Calculated properties

Ca₃PbS₄ [P4/mmm, No. 123]; PET-OMat-S (machine-learned potential); bulk modulus 55 GPa
CaMnCr₄Se₈ [F-43m, No. 216]; PBEsol; lowest zone-center optical phonon frequency (negative if imaginary) 73.22 cm-1
Sr2GaNbO6 [I4/m], F on O's site, site 8h at 0.22 0.28 0, in the growth that favours it most; r2SCAN with HSE06 band edges (remark: further charges may be stable); formation energy (EF = Eg/2) -0.06 eV
Pb₃HgS₃Se [R3m, No. 160]; r²SCAN (remark: doubtful: the k-points may have missed a band edge, or a crossing of bands); average electron effective mass 0.24 m_0
a-As₀.₂₆Te₀.₅Se₀.₂₄; r2SCAN+rVV10 (remark: a learned potential made the glass); mass per unit volume 5.19 g/cm3
Ba₂PdPuO₆ [Fm-3m, No. 225]; r²SCAN; E_above_hull 36 meV/atom; energy of cohesion 5.36 eV/atom; theoretical density 8.09 g/cm3; DFT+SOC formation energy -2.554 eV/atom
TiO [P-62m]; r2SCAN+U; ΔHf -2.61 eV/atom; vs expt.: TiO (phase not stated): formation enthalpy = -519.7 kJ/mol (298 K)
chalcopyrite CuGaTe₂ [I-42d, No. 122]; PBEsol+U; average volume per atom 26.9 Å3/atom